Simulation summary

| Compound | Space group | Method | vF [10⁵ m/s] |
|---|---|---|---|
| La5Ir3 | P4/ncc | r²SCAN | 1.92 |